Calculated properties

Task: estimate the GGA-PBEsol result for CsI6Pb2Rb [Pmn21].
Answer: compression modulus 13 GPa

Task: estimate the GGA-PBEsol result for Bi2La5Sn2 [Cmce].
Answer: compression modulus 53 GPa

Task: estimate the r²SCAN+rVV10 result for S3SeSr4 [Pm-3m].
Answer: compression modulus 52 GPa

Task: estimate the r²SCAN result for O4RuW [P-421m] (superlattice with 2/2 periodicity).
Answer: compression modulus 280 GPa

Q: What does r²SCAN give for N2NbO2Ta [C2/m]?
A: The compression modulus is 220 GPa.

Q: What does r²SCAN give for La3Rh2Zn [P4/mmm]?
A: The compression modulus is 71 GPa.

Q: What does r²SCAN+rVV10 give for Ba2O7SrTi2 [I4/mmm]?
A: The compression modulus is 139 GPa.

Q: What does GGA-PBEsol give for B2BeS4 [I-4]?
A: The compression modulus is 95 GPa.

Task: estimate the r²SCAN result for ErMnGe [Pnma].
Answer: compression modulus 86 GPa

Q: What does r²SCAN give for Ca2ClO4V [Pbcm]?
A: The compression modulus is 64 GPa.

Task: estimate the r²SCAN result for C3OSe3Y8 [R-3m].
Answer: compression modulus 98 GPa

Q: What does r²SCAN give for Ti2WB6 [P6/mmm]?
A: The compression modulus is 292 GPa.